When S on F's site in Ba3NF3 in P21/m (site 2e at 0.65 0.25 0.61) is calculated with r2SCAN with HSE06 band edges (remark: further charges may be stable), the photoluminescence linewidth at room temperature for recombination of a conduction-band electron with the defect in charge state 0 is 0.46 eV.

We ran hybrid DFT (HSE06) on EuSc3(BO3)4 in C2/c and found that its calculated band gap is 2.5 eV.

When the CaMg2/ZnO(0001) interface is calculated with r2SCAN with HSE06 band edges (remark: this method failed its lab check), the Schottky barrier to the conduction band is -0.09 eV and the Schottky barrier to the valence band is 2.59 eV.

We ran hybrid DFT (HSE06) on Sr2LuFeO6 in Fm-3m (-1% biaxial strain in the (001) plane) (remark: not the ground state) and found that its calculated band gap is 1.7 eV.

We ran HSE06 + SOC on In0.125Ga0.875N/In0.25Al0.4375Ga0.3125N on In0.125Ga0.875N(0001) and found that its calculated bandgap of In0.125Ga0.875N is 2.689 eV and its calculated bandgap of In0.25Al0.4375Ga0.3125N is 2.896 eV.

When Zn2VN3 in Cmc21 is calculated with DFT (r2SCAN), the per-atom electron population of the occupied Zn(3d) states is 9.9, the occupied Zn 3d band centre relative to the VBM is -5.61 eV, the per-atom electron population of the occupied V(3d) states is 3.2, the occupied V 3d band centre relative to the VBM is -3.12 eV, the per-atom electron population of the occupied N(2p) states is 4.4 and the occupied N 2p band centre relative to the VBM is -2.87 eV.

We ran r2SCAN+rVV10 on PSe in P21/c and found that its per-atom electron population of the occupied P(3p) states is 3.1, its per-atom electron population of the occupied Se(4p) states is 4.2 and its occupied Se 4p band centre relative to the VBM is -2.58 eV.

We ran DFT (r2SCAN) on KAlGe2O6 in C2/c and found that its shortest Ge–O bond length is 1.72 angstrom, its shortest Al–O bond length is 1.73 angstrom and its shortest K–O bond length is 2.57 angstrom.